{"formula": "AuInIrZr", "sg": "F-43m", "xc": "DFT-r2SCAN", "cell volume V (Z = 4) [Å³]": 293.4, "volume per atom [Å³]": 18.34}
{"formula": "Al3Rh", "sg": "Pnma", "xc": "PET-OMat-S (machine-learned potential)", "unit cell volume (Z = 4) [Å³]": 256.3, "volume per atom [Å³]": 16.02}
{"formula": "Pb4Se5Sn", "sg": "R-3m", "xc": "PET-OMAD-S (machine-learned potential)", "cell volume V (hexagonal axes, Z = 3) [Å³]": 840.7}
{"formula": "AgAuIn2Ni", "sg": "P3m1", "xc": "DFT-r2SCAN", "cell volume V (5 atoms) [Å³]": 95.00}
{"formula": "cubanite (CuFe2S3)", "sg": "Pnma", "xc": "HSEsol", "unit cell volume [Å³]": 443.8, "number of formula units Z": 4}
{"formula": "Zn2SnGeO6", "sg": "R3", "xc": "DFT-r2SCAN", "volume of the unit cell (hexagonal axes) [Å³]": 310.5, "number of atoms in the cell": 30}
{"formula": "HgS2Zn", "sg": "Pmn21", "xc": "PET-OMAD-S (machine-learned potential)", "volume of the conventional unit cell [Å³]": 185.4, "number of formula units Z": 2, "volume per atom [Å³]": 23.17}
{"formula": "Cs3F4Tl", "sg": "R3m", "xc": "DFT (LDA)", "unit-cell volume (hexagonal axes, 24 atoms) [Å³]": 578.5}
{"formula": "tricesium hexafluoroaluminate", "sg": "Fm-3m", "xc": "SevenNet-l3i5+D3(BJ) (machine-learned potential)", "unit cell volume [Å³]": 814.0, "number of atoms in the cell": 40}
{"formula": "CsInO2", "sg": "R-3m", "xc": "PBEsol+D3", "volume of the conventional unit cell (hexagonal axes) [Å³]": 197.4, "number of atoms in the cell": 12}
{"formula": "S6SnTaZr", "sg": "P3m1", "xc": "r2SCAN+D3(BJ)", "volume of the unit cell [Å³]": 194.5, "number of atoms in the cell": 9, "volume per atom [Å³]": 21.61}
{"formula": "CuCN", "sg": "R3m", "xc": "MACE-MPA-0+D3(BJ) (machine-learned potential)", "unit cell volume (hexagonal axes, Z = 3) [Å³]": 148.9, "volume per atom [Å³]": 16.55}
{"formula": "AlGaSe2", "sg": "Cm", "xc": "rVV10", "remark": "doubtful: it relaxed to a cell whose proportions differ from the given one's by over 8%", "unit cell volume [Å³]": 619.2, "number of atoms in the cell": 24}
{"formula": "ZnV4GaC2", "sg": "P-6m2", "xc": "r2SCAN+SOC", "unit cell volume [Å³]": 94.50, "number of formula units Z": 1, "volume per atom [Å³]": 11.81}
{"formula": "Mg3O5Sn2", "sg": "I4/mmm", "xc": "DFT-PBE", "conventional cell volume [Å³]": 302.1, "number of formula units Z": 2}
{"formula": "sodium cuprate(III)", "sg": "C2/m", "xc": "LDA+U", "remark": "doubtful: it relaxed to a cell whose proportions differ from the given one's by over 8%", "unit cell volume [Å³]": 83.92, "number of formula units Z": 2}
{"formula": "Na2MgGeTe4", "sg": "I-4", "xc": "DFT-r2SCAN", "remark": "doubtful: it relaxed to a cell whose proportions differ from the given one's by over 8%", "volume of the conventional unit cell [Å³]": 563.7, "number of formula units Z": 2}
{"formula": "LaCuO2", "sg": "P63/mmc", "xc": "DFT-PBEsol", "unit cell volume (8 atoms) [Å³]": 141.4, "volume per atom [Å³]": 17.68}
{"formula": "CuLuSe3Sr", "sg": "Cmcm", "xc": "r2SCAN+rVV10", "conventional cell volume (Z = 4) [Å³]": 559.7}
{"formula": "AgGe2SbTe4", "sg": "R3m", "xc": "DFT-r2SCAN", "unit cell volume (hexagonal axes, 24 atoms) [Å³]": 670.1}
{"formula": "AlCZn", "sg": "F-43m", "xc": "r2SCAN+SOC", "cell volume V (Z = 4) [Å³]": 145.7, "volume per atom [Å³]": 12.14}
{"formula": "LiTe", "sg": "P-1", "xc": "DFT-PBEsol", "unit cell volume (4 atoms) [Å³]": 107.6}
{"formula": "ScGaS3", "sg": "Cmc21", "xc": "r2SCAN+rVV10", "cell volume [Å³]": 434.4, "number of formula units Z": 4}
{"formula": "zincblende SiSn", "xc": "GFN1-xTB (tight binding)", "unit cell volume [Å³]": 219.8, "number of formula units Z": 4}
{"formula": "Na4ICl3", "sg": "Pm-3m", "xc": "DFT (LDA)", "cell volume [Å³]": 188.3, "number of atoms in the cell": 8, "volume per atom [Å³]": 23.54}
{"formula": "rocksalt quicklime", "sg": "Fm-3m", "xc": "RPBE+D3", "unit cell volume [Å³]": 113.8, "number of formula units Z": 4}
{"formula": "Ir2NiTi", "sg": "P4/mmm", "xc": "DFT-r2SCAN", "volume of the conventional unit cell (4 atoms) [Å³]": 53.48, "volume per atom [Å³]": 13.37}
{"formula": "HfS4Sr2", "sg": "Pbam", "xc": "DFT-r2SCAN", "cell volume [Å³]": 349.9, "number of formula units Z": 2}
{"formula": "Cr4ScZr", "sg": "P-3m1", "xc": "DFT-r2SCAN", "unit cell volume [Å³]": 208.3, "number of atoms in the cell": 12}
{"formula": "Ga3InO6", "sg": "Cm", "xc": "GFN1-xTB (tight binding)", "unit-cell volume [Å³]": 237.1, "number of formula units Z": 2}
{"formula": "Bi2CoFeO8", "sg": "Cmmm", "xc": "DFT-r2SCAN", "conventional cell volume (Z = 2) [Å³]": 279.5}
{"formula": "Cu3TaSe2S2", "sg": "Cmm2", "xc": "DFT-PBE", "cell volume [Å³]": 359.7, "number of atoms in the cell": 16}